HSE predicts that Ba$_{7}$Pt(BO$_{3}$)$_{6}$ [R$\bar{3}$] has an electronic permittivity of 3.25, a refractive index of 1.80, a birefringence of 0.018, a reflectance below the gap of 0.082 and an electronic polarisability of 48.1 Å³ per formula unit.

r²SCAN gives Sr$_{2}$InAlS$_{5}$ [Cmc2$_{1}$] an electronic permittivity of 5.17, an ionic permittivity of 9.32, a refractive index of 2.27, a birefringence of 0.081, a reflectance below the gap of 0.152 and an electronic polarisability of 29.2 Å³ per formula unit.

r²SCAN gives SnNbO$_{4}$ [Cm] an electronic permittivity of 5.77, an ionic permittivity of 39.3, a refractive index of 2.40, a birefringence of 0.060, a reflectance below the gap of 0.170 and an electronic polarisability of 11.6 Å³ per formula unit.

r2SCAN and r2SCAN+rVV10 predicts that BaGa$_{2}$Se$_{4}$ [Cccm] has an electronic permittivity of 5.50, an ionic permittivity of 3.57, a refractive index of 2.35, a birefringence of 0.260, a reflectance below the gap of 0.162 and an electronic polarisability of 28.7 Å³ per formula unit.